* Li₅SbS₄ (space group Immm, no. 71): DFT (r2SCAN) Vzz(Sb) 2.87 ×10²¹ V/m², EFG asymmetry (Sb) 0.98, magnitude of the Sb quadrupole coupling constant 37.7 MHz, frequency of the uppermost Sb NQR line 10.0 MHz
* HoYN₂ (space group R-3m, no. 166): DFT (r2SCAN) Vzz(N) 0.00 ×10²¹ V/m²
* NH4H2PO3 (space group P21/c): r2SCAN+rVV10 Vzz(N) -0.70 ×10²¹ V/m², EFG asymmetry (N) 0.25, magnitude of the N quadrupole coupling constant 0.344 MHz, frequency of the uppermost N NQR line 0.280 MHz, Vzz(P) 3.87 ×10²¹ V/m², EFG asymmetry (P) 0.17
* Ni₃Co₃Se₈ (space group R-3m, no. 166): DFT (r2SCAN) Vzz(Co) -2.80 ×10²¹ V/m², EFG asymmetry (Co) 0.17, magnitude of the Co quadrupole coupling constant 28.4 MHz, frequency of the uppermost Co NQR line 6.08 MHz
* Zr₄Os₂C (space group Fd-3m, no. 227): DFT (r2SCAN) Vzz(C) 0.45 ×10²¹ V/m², EFG asymmetry (C) 0.00
* CsYVBr₆ (space group P312, no. 149): r2SCAN+U+rVV10 Vzz(Cs) -6.23 ×10²¹ V/m², EFG asymmetry (Cs) 0.00, magnitude of the Cs quadrupole coupling constant 0.516 MHz, frequency of the uppermost Cs NQR line 0.111 MHz, Vzz(Y) 0.69 ×10²¹ V/m², EFG asymmetry (Y) 0.00
* YMnO₄ (space group I4₁/amd, no. 141): r2SCAN+U Vzz(Y) 0.45 ×10²¹ V/m², EFG asymmetry (Y) 0.00, Vzz(Mn) -4.20 ×10²¹ V/m², EFG asymmetry (Mn) 0.00, magnitude of the Mn quadrupole coupling constant 33.5 MHz, frequency of the uppermost Mn NQR line 10.1 MHz
* ZrPt₂Zn₂ (space group I4/mmm, no. 139): DFT (r2SCAN) Vzz(Zr) 12.0 ×10²¹ V/m², EFG asymmetry (Zr) 0.00, magnitude of the Zr quadrupole coupling constant 51.0 MHz, frequency of the uppermost Zr NQR line 15.3 MHz, Vzz(Zn) -3.34 ×10²¹ V/m², EFG asymmetry (Zn) 0.00
* Rb₂KHgF₆ (space group P-1, no. 2): DFT (r2SCAN) Vzz(Rb) -2.15 ×10²¹ V/m², EFG asymmetry (Rb) 0.10, magnitude of the Rb quadrupole coupling constant 6.92 MHz, frequency of the uppermost Rb NQR line 3.47 MHz, Vzz(K) -1.62 ×10²¹ V/m², EFG asymmetry (K) 0.60
* BaCeAgSe₃ (space group Cmcm, no. 63): r2SCAN+rVV10 Vzz(Ag) -2.50 ×10²¹ V/m², EFG asymmetry (Ag) 0.89, Vzz(Ba) -2.57 ×10²¹ V/m², EFG asymmetry (Ba) 0.21, magnitude of the Ba quadrupole coupling constant 14.7 MHz, frequency of the uppermost Ba NQR line 7.40 MHz
* La₁₂Cu₅Ga (space group Immm, no. 71): DFT (r2SCAN) Vzz(Ga) -3.85 ×10²¹ V/m², EFG asymmetry (Ga) 0.98, magnitude of the Ga quadrupole coupling constant 15.9 MHz, frequency of the uppermost Ga NQR line 9.15 MHz
* Na4ZnPd3O8 (space group C2/m): DFT (r2SCAN) Vzz(Zn) 13.7 ×10²¹ V/m², EFG asymmetry (Zn) 0.14, magnitude of the Zn quadrupole coupling constant 40.3 MHz, frequency of the uppermost Zn NQR line 12.0 MHz